{"compound": "Ti2P", "space_group": "P-62m", "method": "DFT-r2SCAN", "electrical resistivity along the a axis at 300 K [micro-ohm cm]": 130, "resistivity parallel to c at 300 K [micro-ohm cm]": 200}